DFT results

Formula	Space group	Case	lab value	Method	Remark	Result
Zn<sub>3</sub>IrCa	P4/nmm, #129	-	-	r2SCAN meta-GGA	-	calculated band gap 0.0 eV
ZnMg<sub>2</sub>SeS<sub>2</sub>	Cmc2<sub>1</sub>, #36	S vacancy defect	-	HSE06 hybrid DFT	-	transition level above valence band (+2/0) 1.93 eV; transition level below conduction band (+2/0) 1.88 eV; transition level above valence band (0/-1) 3.77 eV; transition level below conduction band (0/-1) 0.04 eV
SrMnN2	Cmce	-	-	r2SCAN meta-GGA	-	Curie Weiss temperature -120 K
chalcopyrite CdGeAs<sub>2</sub>	-	+3% uniaxial deformation along [110], cell otherwise fixed	unstrained CdGeAs2 (I-42d): band gap 0.53 eV	r2SCAN meta-GGA	doubtful: the gap is so narrow that the bands may be crossed or inverted	calculated band gap 0.1 eV